Simulation summary

Q: What does r²SCAN give for ordered ZnIn₁.₅Ga₃.₅ [P2/m, no. 10]?
A: The D(EF) is 0.37 per eV per atom.

Q: What does evGW0@r2SCAN give for ordered AlP₀.₅As₀.₅ [Pmn2₁, no. 31]?
A: The calculated energy gap is 2.52 eV.

Q: What does r²SCAN give for InWO₄ [C2/m, no. 12]?
A: The ΔHf is -2.05 eV atom⁻¹.

Task: estimate the r2SCAN+rVV10 shifted to the HSE06 gap result for Tl₂SiS₃ [C2/m, no. 12].
Answer: calculated optical absorption onset relative to Eg 0.12 eV, direct optical absorption onset E_onset at 10 μm⁻¹ 3.09 eV, direct contribution to the absorption coefficient at 589 nm 0.00 per μm and ideal solar conversion efficiency of a 0.5 micron thick PV cell without phonon-assisted absorption 9.6 %

Q: What does PBEsol+U give for Co3N [P6322]?
A: The D(E) averaged from about 0.4 eV below to about 0.4 eV above EF is 0.738 states/eV per atom, the spin polarization near EF is -56.29 % and the largest on-site spin moment is 1.391 μ_B.

Task: estimate the r2SCAN+U shifted to the HSE06 gap result for Rb₈Co₃O₈ [C2/m, no. 12].
Answer: refractive index n (λ → ∞) 1.70, high-frequency dielectric constant 2.89, n(589 nm) 1.75, birefringence Δn at long wavelengths 0.170, birefringence value (Δn) at λ = 589 nm 0.204 and νd 20

Q: What does r2SCAN+U give for CeFeW3O12 [P-1]?
A: The net magnetic moment μ is 0.06 μ_B/atom.

Task: estimate the r²SCAN result for Ra₂PtThO₆ [Fm3̄m, no. 225].
Answer: average volume per atom 16.0 Å³/atom

Task: estimate the r2SCAN+rVV10 result for cubic PbTe(100) grown on rhombohedral CdCl₂(0001).
Answer: work of separation per unit area 0.24 J/m^2, shortest interatomic distance across the interface 3.72 Å and dipole-induced potential shift at the interface 0.12 eV

Task: estimate the r2SCAN+rVV10 with HSE06 band edges result for fcc Pt(100) deposited on triclinic HfZrO₄(101) [baddeleyite (-101)] (remark: this method failed a lab check: a barrier's change between two metals on one substrate).
Answer: electron barrier height 2.71 eV and hole barrier height 2.66 eV

Task: estimate the r2SCAN+U result for Mg₅VO₆ [C2/m, no. 12].
Answer: Pugh ratio (K/G) 1.32, longitudinal acoustic velocity 9.33 km/s, transverse sound velocity 5.73 km/s, mean acoustic wave velocity 6.33 km/s, Debye temperature TD 891 K and minimum lattice contribution to the thermal conductivity 2.6 W/m·K

Q: What does LDA give for RhNi₂Te₆ [P3̄1m, no. 162]?
A: The D(E) averaged from about 0.2 eV below to about 0.2 eV above EF is 0.470 states/eV per atom.

Q: What does r2SCAN+U shifted to the HSE06 gap give for K2MnCl2F4 [I4/mmm]?
A: The ordinary refractive index at 589 nm is 1.57 and the refractive index at 589 nm for light polarized along c is 1.95.

Q: What does r2SCAN+D4 give for La₂I₂Br [C2/m, no. 12]?
A: The rigidity modulus is 10 GPa and the Young's modulus (Y) is 26 GPa.

Task: estimate the r2SCAN+rVV10 result for SrScSb [P4/nmm, no. 129].
Answer: average volume per atom 29.8 Å³/atom

Task: estimate the r2SCAN with HSE06's shift result for non-crystalline antimony-sulfur (51 at.% Sb and 49 at.% S) (remark: a learned potential made the glass; this method failed a lab check: Tauc gap, between like materials).
Answer: calculated optical band gap (Tauc) 1.053 eV